Computed values

| crystal | space group | case | functional | result |
|---|---|---|---|---|
| orthorhombic Na2FeBr4 | #65 | Te dopant on a Br site (TeBr) (4-fold site), 1 out of 16 | DFT-PBEsol | density of states within about 0.4 eV of the Fermi level 0.345 states/eV per atom; spin polarisation near the Fermi level -74.51 %; net spin moment of the cell 17 μB; largest spin moment on one atom 3.644 μB |
| PtAlO4 | I41md | N substituting for O (next to 2 Al and 1 Pt), 1 in 16 | DFT-PBEsol | density of states within about 0.4 eV of the Fermi level 0.430 states/eV per atom |